## ZrS2 (P-3m1)
r2SCAN+rVV10 results
monolayer thickness between outermost atomic centers: 2.88 Å
layer strain upon isolation from the bulk: 0.0 %
bulk interlayer spacing: 5.86 Å
minimum interlayer atom–atom distance: 3.65 Å